Simulation summary

formula, symmetry, system, functional, remark, result
In2B, P21/m, -, r2SCAN, -, mass per unit volume 6.11 g/cc; cohesive energy 3.61 eV atom⁻¹; electronic density of states at the Fermi level N(E_F) 0.31 per eV per atom
orthorhombic Bi2O2(SeO4), Ccce, -, r2SCAN, -, 2p-projected electron count per O site in the occupied bands 4.9; barycentre of the filled part of the O 2p band referenced to the valence band edge E_v -2.65 eV
InGa5ScSb7, R3m, -, r2SCAN, -, volume per atom 30.7 Å³/atom
orthorhombic MgSeO4, Pnma, holes, HSE06 + spin-orbit coupling, -, peak τ-scaled power factor σS²/τ at 300 K 12 ×10¹⁰ W/(m K² s); peak τ-scaled power factor σS²/τ at 600 K 20 ×10¹⁰ W/(m K² s)
tetragonal Hf2RuAu, P4/mmm, -, r2SCAN, -, first-neighbor distance r(Hf–Ru) 2.80 Å; first-neighbor distance r(Hf–Au) 2.95 Å
Ba2Y3Sn4, P21/c, -, r2SCAN, -, minimum Sn–Sn interatomic distance 3.00 Å; first-neighbor distance r(Y–Sn) 3.14 Å; first-neighbor distance r(Ba–Sn) 3.49 Å
LuFeC2, Amm2, -, r2SCAN, -, mass per unit volume 9.16 g/cc
tetragonal BaNi2Si2O7, I4/mmm, -, r2SCAN+rVV10, not the ground state, max. atomic spin moment m_s 1.659 μB
cubic RuNi3Si8, Pm-3m, "+2.4% biaxial strain parallel to (001), zero out-of-plane strain", PBEsol, -, density of states N(E) averaged over approximately E_F ± 0.4 eV 0.257 states/eV per atom; average in-plane stress (tensile positive) 7.780 GPa
rhombohedral Sc2VMoO6, R3, at T = 600 K, r2SCAN+U, -, phonon frequency below which 50% of the heat is carried 87 cm-1; phonon frequency below which 90% of the heat is carried 238 cm-1
orthorhombic W2O4(PO4), P212121, -, r2SCAN+U, has imaginary modes, most negative phonon frequency -345 cm-1
monoclinic BaMn6O12, C2/m, -, r2SCAN, -, volume per atom 11.0 Å³/atom